Computed values

compound; space group; method; result
ZrW2N3; C2/m; PBE; "cell volume V 260.8 Å³; number of atoms in the cell 24"
TiCoCuZn; F-43m; r²SCAN; volume of the conventional unit cell (Z = 4) 205.8 Å³
MgSn2O3; Pmmn; HSE06+D3; "unit-cell volume 207.8 Å³; number of formula units Z 2"
LaGaSe2; Pmn21; HSE06; conventional cell volume (8 atoms) 199.1 Å³
CmHAt2; P63/mmc; r2SCAN+rVV10; cell volume (8 atoms) 234.1 Å³
SiS; Cmc21; HSE06+D3(BJ); "volume of the unit cell 170.5 Å³; number of atoms in the cell 8"
PdPt3Ag2S6; C2/m; PBEsol; unit cell volume (24 atoms) 429.9 Å³
YbIn; Pm-3m; PBEsol; "cell volume (2 atoms) 51.80 Å³; volume per atom 25.90 Å³"